Task: estimate the DFT-r2SCAN result for the (10-1) surface of Hg2Ge2As3P in C2.
Answer: surface energy γ 0.56 J/m^2

Task: estimate the DFT-r2SCAN result for the (010) surface of Pd3Au3Zn2Al4 in Immm.
Answer: surface energy γ 1.03 J/m^2

Task: estimate the DFT-r2SCAN result for the (110) face of orthorhombic Zr3O in Imma, no. 74.
Answer: surface energy γ 1.90 J/m^2

Q: What does DFT-r2SCAN give for the (112) surface of Li16Ca8Si7O28(O2)2 in I-42m?
A: The surface energy γ is 1.01 J/m^2.

Q: What does DFT-r2SCAN give for the (111) face of tetragonal SmZrPt6 in P4/mmm, no. 123?
A: The surface energy γ is 2.00 J/m^2.

Task: estimate the DFT-r2SCAN result for the (10-10) surface of LaGa2 in P6/mmm (ending in half a plane of La over Ga).
Answer: surface energy γ 1.33 J/m^2

Task: estimate the r2SCAN+rVV10 result for the (20-1) face of monoclinic ZnBe4Se4S in P21, no. 4.
Answer: surface energy γ 0.64 J/m^2

Task: estimate the r2SCAN+rVV10 result for the (011) face of orthorhombic CrVO2(OH)2 in Pmn21, no. 31 (remark: may be polar).
Answer: surface energy γ 1.43 J/m^2

Task: estimate the DFT-r2SCAN result for the (103) surface of BaBi2Ta2O9 in I4/mmm.
Answer: surface energy γ 0.94 J/m^2

Q: What does DFT-HSE06 give for the (10-10) face of trigonal GaSiO3 in P-31m, no. 162 (8.1 Å film)?
A: The surface energy γ is 1.26 J/m^2.

Task: estimate the r2SCAN+rVV10 result for the (010) surface of Mg3CdSe4 in Pmn21.
Answer: surface energy γ 0.53 J/m^2

Q: What does DFT-PBEsol give for the (061) face of manganese aluminium boride MAB phase?
A: The surface energy γ is 2.71 J/m^2.

Q: What does DFT-PBEsol give for the (11-20) face of rhombohedral ordered InTe0.5Se0.5 in R-3m, no. 166 (6.4 Å film)?
A: The surface energy γ is 0.40 J/m^2.

Task: estimate the DFT-r2SCAN result for the (101) face of tetragonal BaPt2S3 in P41212, no. 92 (remark: may be polar).
Answer: surface energy γ 0.84 J/m^2

Q: What does DFT-r2SCAN give for the (221) face of tetragonal ZnAl2SnN4 in P-42m, no. 111 (remark: may be polar)?
A: The surface energy γ is 2.23 J/m^2.

Q: What does EAM (force field) give for the (110) surface of W5Mo3 in P4/mmm (6.7 Å film)?
A: The surface energy γ is 2.42 J/m^2.

Task: estimate the DFT-r2SCAN result for the (001) face of orthorhombic HfRhSi in Pnma, no. 62 (11.1 Å film).
Answer: surface energy γ 2.61 J/m^2

Task: estimate the DFT-r2SCAN result for the (331) face of cubic NaBa2BrO6 in Fm-3m, no. 225.
Answer: surface energy γ 0.83 J/m^2

Q: What does PET-OMAD-S (machine-learned potential) give for the (110) face of tetragonal ordered Hg0.5Zn0.5O in I-42d, no. 122 (7.0 Å film)?
A: The surface energy γ is 0.49 J/m^2.

Q: What does DFT-r2SCAN give for the (210) surface of Al2CTe in Pna21 (remark: may be polar)?
A: The surface energy γ is 1.03 J/m^2.

Task: estimate the r2SCAN+rVV10 result for the (001) surface of P2S3 in Pnma (remark: perhaps lowered by a distortion).
Answer: surface energy γ 0.23 J/m^2

Q: What does DFT-r2SCAN give for the (10-1) face of monoclinic TiNb2C3 in C2/m, no. 12?
A: The surface energy γ is 1.65 J/m^2.

Task: estimate the DFT-PBEsol result for the (20-21) surface of InZr3N2 in P63/mmc.
Answer: surface energy γ 1.72 J/m^2

Task: estimate the DFT-r2SCAN result for the (011) face of orthorhombic Ho2Ni2Al in Immm, no. 71 (no spin).
Answer: surface energy γ 1.41 J/m^2